Calculated properties

Compound; Symmetry; Case; Theory; Remark; Result
La4AuTe3; Cmmm; temperature: 300, mass of: Te, mass: 24.3; Boltzmann equation in the hybrid HSE06, with Te's mass set to 24.3; "without scattering by electrons or spins, k-mesh untested; metallic, and in good metals electrons carry most of the heat; the lattice part leaves out scattering by electrons, so may be too high"; "HSE06 Boltzmann-transport mean phonon thermal conductivity at 300 K with mass substitution on one element 10.54 W m-1 K-1; largest principal value of the HSE06 BTE lattice thermal conductivity tensor at 300 K after mass substitution on one element 11.27 W m-1 K-1; smallest principal value of the HSE06 BTE lattice thermal conductivity tensor at 300 K with the mass of one element artificially altered 9.72 W m-1 K-1; κ_L,max/κ_L,min at 300 K (HSE06 phonon BTE, mass of one element altered) 1.16; directionally averaged lattice thermal conductivity of the isotopically pure crystal at 300 K from the Boltzmann transport equation using HSE06, with an altered atomic mass for one element 10.56 W m-1 K-1; a-axis lattice thermal conductivity at 300 K (BTE, HSE06, atomic mass of one element modified) 10.62 W m-1 K-1"
RbK2MgBr5; Immm; -; r2SCAN+rVV10; -; "K quadrupolar coupling constant C_Q (absolute value) 1.53 MHz; highest zero-field quadrupole resonance frequency of the K nuclei 0.776 MHz; Mg-site V_zz 0.153 ×10²¹ V/m²; asymmetry parameter of the electric field gradient at Mg 0.89; Mg quadrupolar coupling constant C_Q (absolute value) 0.736 MHz; highest zero-field quadrupole resonance frequency of the Mg nuclei 0.198 MHz"
Cs3RbAu2P2; Pm; -; OFR2; -; volume per atom 33 Å³/atom
BaCaZnBi2; Cmc21; at 300 K; r2SCAN+rVV10; -; "κ_ph 1.5 W m-1 K-1; phonon thermal conductivity of the isotopically pure crystal 1.5 W m-1 K-1; lattice contribution to the thermal conductivity with 100 nm grains 1.2 W m-1 K-1; lattice thermal diffusivity α_L 1.2 mm²/s; volumetric specific heat at constant volume 1.24 MJ/(m³ K); heat-capacity-weighted relative anharmonic linewidth (% of phonon frequency) 1.8"